DFT results

Q: What does r2SCAN+SOC give for KFr₂SbBr₆ (#225)?
A: The band gap Eg including spin-orbit coupling (r2SCAN) is 3.04 eV.